Simulation summary

compound  space group  theory  result
C6H4PbS2  P21/c  r2SCAN+rVV10  electron effective mass along the b axis 0.38 mₑ; mn* at 5° to the bc-plane normal 0.53 mₑ; electron effective mass at 5° from the c axis 6.9 mₑ
YSbSe3  R-3  r2SCAN+rVV10  me* 0.61 mₑ
Zr3TaNi2  Fmm2  r2SCAN meta-GGA  imaginary part of the interband dielectric function at 0.5 eV 121; imaginary part of the interband dielectric function at 0.75 eV 84; imaginary part of the interband dielectric function at 1 eV 59; imaginary part of the interband dielectric function at 1.25 eV 47; imaginary part of the interband dielectric function at 1.5 eV 34; imaginary part of the interband dielectric function at 2 eV 24
tetragonal MnNi₅P  P4/mmm  MACE-MPA-0 (machine-learned potential)  E_form -0.3 eV per atom